DFT (r2SCAN) gives CaSc3O4 (space group R-3m) a cell volume V (hexagonal axes) of 277.0 Å³, a number of atoms in the cell of 24 and a volume per atom of 11.54 Å³.
DFT (LDA) predicts that BaMgAg2V2O8 (space group P-3, no. 147) has a cell volume V (Z = 1) of 179.0 Å³.
HSEsol predicts that SiGe3 (space group R-3m) has a cell volume V (hexagonal axes) of 519.7 Å³ and a number of atoms in the cell of 24.
DFT (r2SCAN) predicts that V2Ru3Ir (space group P2/m) has a cell volume V of 81.12 Å³ and a number of formula units Z of 1.
PET-OMAD-S+D3(BJ) (machine-learned potential) predicts that γ-GaSe (space group R3m, no. 160) has a cell volume V (hexagonal axes, 12 atoms) of 274.2 Å³ and a volume per atom of 22.85 Å³.
DFT (r2SCAN) predicts that Pb4CdTe2Se3 (space group Cm) has a cell volume V of 619.4 Å³ and a number of formula units Z of 2.
RPBE gives A15 V3Ga (space group Pm-3n) a cell volume V of 112.3 Å³, a number of formula units Z of 2 and a volume per atom of 14.04 Å³.
PET-OMat-S (machine-learned potential) predicts that Nb5Ag3 (space group Cmm2, no. 35) has a cell volume V of 289.3 Å³ and a number of formula units Z of 2.
r2SCAN+U predicts that CsRb2UBr6 (space group P21/c) has a cell volume V (Z = 2) of 860.2 Å³ and a volume per atom of 43.01 Å³.
DFT (PBEsol) predicts that In2CS (space group P-4m2) has a cell volume V of 81.76 Å³ and a number of atoms in the cell of 4.
r2SCAN+U predicts that KCoSnO4 (space group P2_1/m, no. 11) has a cell volume V (Z = 2) of 197.4 Å³ and a volume per atom of 14.10 Å³.
DFT (r2SCAN) gives ZnHfO3 (space group R3c, no. 161) a cell volume V (hexagonal axes) of 346.2 Å³ and a number of formula units Z of 6.
r2SCAN+rVV10 predicts that Zr5Sn2Te2S10 (space group Cm) has a cell volume V of 973.9 Å³, a number of atoms in the cell of 38 and a volume per atom of 25.63 Å³.
MACE-MPA-0 (machine-learned potential) predicts that Lu6ZnInC2 (space group P4/mmm) has a cell volume V (Z = 1) of 216.2 Å³.
DFT (r2SCAN) gives cinnabar HgTe (space group P3_121, no. 152) a cell volume V of 196.2 Å³, a number of atoms in the cell of 6 and a volume per atom of 32.70 Å³.
rMS-RPBEl gives Ga2Al2N3As (space group P3m1, no. 156) a cell volume V (Z = 1) of 107.5 Å³.